| Formula | Space group | Theory | Conventional cell volume [Å³] | Number of formula units Z | Volume per atom [Å³] |
|---|---|---|---|---|---|
| tetragonal BaIn2Ga2 | I4/mmm, No. 139 | r2SCAN meta-GGA | 259.5 | 2 | 25.95 |